1. KAgO (space group I4/mmm), interstitial K: r²SCAN with HSE06 band edges (+1/0) level relative to the valence band maximum 2.93 eV, (+1/0) level's depth below the conduction band minimum 0.00 eV
2. Ca3Ge4 (space group P6_3/m), aluminum-for-germanium substitution (AlGe), Wyckoff site 6h, x = 0.37, y = 0.06, z = 0.25: r²SCAN with HSE06 band edges (0/-1) level relative to the valence band maximum 0.42 eV, (0/-1) level's depth below the conduction band minimum 0.28 eV